[r²SCAN] Ta5Ga2Sn in I4/mcm: average Bader volume of Ta = 17.1 Å3, average Bader volume of Ga = 16.2 Å3, average Bader volume of Sn = 21.6 Å3
[Boltzmann equation in r2SCAN+rVV10] Ge2Te3 in P-31m, No. 162: off-diagonal fraction κOD/κL at room temperature (BTE, r2SCAN) = 6.13 %, r2SCAN BTE mode-averaged phonon linewidth normalized by frequency at room temperature = 2.52 %